Task: estimate the r2SCAN result for Ag2 Y3 Zn2 (#12).
Answer: V/N 22.3 Å^3/atom

Task: estimate the HSE06+D3 result for C₄H₅N₃O₂ (#1) (at 3 GPa).
Answer: calculated smallest valence-to-conduction band gap at the same k-point 3.039 eV

Q: What does r2SCAN+SOC give for ordered MgSe₀.₅S₀.₅ (#115)?
A: The energy separation between the VBM and the split-off band is 0.27 eV, the hole-band spin splitting is 0.00 meV and the energy separation of the spin-split conduction bands is 0.00 meV.

Q: What does TASK give for B1 Cl2 Cs1 O3 Zn2 (#155) (-1.5% biaxial strain in the (0001) plane)?
A: The calculated band-gap energy is 6.00 eV.

Task: estimate the r2SCAN+rVV10 result for Sb1 Sc4 Te4 (#12).
Answer: bulk modulus B0 51 GPa

Task: estimate the r2SCAN with HSE06 band edges result for a substitutional Al impurity at the Zr site (Al_Zr) in Ca1 O8 V2 Zr1 (#119).
Answer: (-/0) CTL above the VBM 1.04 eV and (-/0) CTL below the CBM 2.94 eV

Task: estimate the r2SCAN result for Ba2Ca3Ag2 (C2/m).
Answer: C46 1.4 GPa

Task: estimate the LDA result for Hf4 N1 (#221).
Answer: density of states within about 0.2 eV of the Fermi energy 0.879 states/eV per atom

Q: What does HSE06 give for Rb3Ce(AsO4)2 (P-3m1)?
A: The calculated band-gap energy is 3.79 eV.

Q: What does LDA give for a (001) slab of Rb1 Se2 Ti1 (#15) (11.0 Å film)?
A: The magnetization M is 0.25 Bohr magnetons per atom.

Q: What does r2SCAN-L give for SnGe5 (Pmm2)?
A: The density of states within about 0.4 eV of the Fermi energy is 0.045 states/eV per atom.

Task: estimate the r2SCAN+U result for distorted infinite-layer CaFeO₂ (at 300 K).
Answer: cutoff frequency for 50% of the phonon heat transport 77 1/cm and cutoff frequency for 90% of the phonon heat transport 247 1/cm

Task: estimate the r2SCAN+DMFT at 600 K, paramagnetic result for Ba1 Nd1 O6 V2 (#123) (double counting: following, bands: r2scan, kelvin: 600) (remark: 4f levels left out; 4f moments left out).
Answer: paramagnetic DMFT band gap 0.0 eV, largest screened local moment along one axis from paramagnetic DMFT 0.99 Bohr magnetons and largest instantaneous local magnetic moment along one axis from DMFT 1.75 Bohr magnetons

Task: estimate the r2SCAN result for Au3 Cr1 Pd12 (#123).
Answer: principal EFG component Vzz at the Cr site 1.78 ×10²¹ V/m², EFG asymmetry parameter η at the Cr site 0.00, absolute value of the nuclear quadrupole coupling constant of chromium 6.45 MHz and maximum chromium nuclear quadrupole resonance (NQR) frequency 3.22 MHz

Q: What does HSE06 give for F5 Mn1 Na2 (#14)?
A: The ε_inf is 2.03, the refractive index is 1.42, the optical anisotropy Δn is 0.034, the optical reflectivity at photon energies below Eg is 0.031 and the optical polarizability is 6.26 Å³ per formula unit.

Q: What does r2SCAN+SOC give for free holes in In2 O6 Sn1 Zn1 (#146)?
A: The Seebeck coefficient α for a doping density of 1e+18/cm³ at 600 K is 854 uV/K, the Seebeck coefficient α for a doping density of 1e+19/cm³ at 600 K is 656 uV/K, the Seebeck coefficient α for a doping density of 1e+20/cm³ at 600 K is 458 uV/K and the Seebeck coefficient α for a doping density of 1e+21/cm³ at 600 K is 263 uV/K.

Task: estimate the PBEsol result for Ag2 Li1 Nb1 S3 Se1 (#8).
Answer: bulk modulus B0 20 GPa

Task: estimate the r2SCAN result for ScZnGa6 (Cmmm).
Answer: hyperbolic spectral bandwidth Δ(ħω) 0.00 eV and mean ε2 over 800–2500 nm (interband only, no Drude term) 85

Q: What does r2SCAN give for Ir3 La2 Pt1 Si4 (#115)?
A: The CIE 1976 lightness is 73, the CIELAB red-green coordinate a* is 5, the CIELAB b* (+ yellow, − blue) is 9 and the colour coordinate C* (CIELAB) is 10.

Task: estimate the TM result for Al2 As1 In4 Sb5 (#156) (-2% biaxial strain in the (0001) plane).
Answer: strain energy 7.876 meV per atom and mean in-plane stress σ∥ (positive = tensile) -2.059 GPa

Q: What does PET-MAD-S 1.6+D3(BJ) (machine-learned potential) give for Ca4Cl3FAt4 (I-42m) (remark: doubtful: it relaxed to a cell whose proportions differ from the given one's by over 8%)?
A: The formation energy is -2.38 eV atom⁻¹.

Task: estimate the r2SCAN result for Zn on Ga's site next to a vacancy of Ga in InGaZnO4 (P2/m) (an ordered alloy).
Answer: metastable (3-/2-) CTL above the VBM 0.91 eV

Q: What does r2SCAN give for C1 N1 Nb2 (#156)?
A: The lowest optical phonon frequency at Γ (imaginary shown as negative) is 120.0 1/cm.

Q: What does Boltzmann equation in r2SCAN+rVV10 give for ordered AlAs₀.₈₇₅P₀.₁₂₅ (#216)?
A: The κL anisotropy (max/min) at room temperature from the r²SCAN phonon BTE is 1.00, the r2SCAN BTE phonon thermal conductivity κph in the direction of poorest heat conduction at room temperature is 64.57 W/(m K), the r2SCAN Boltzmann-equation mean phonon linewidth relative to frequency at room temperature is 0.29 % and the direction-averaged lattice thermal conductivity κL at room temperature from dispersion-corrected r2SCAN is 64.6 W/(m K).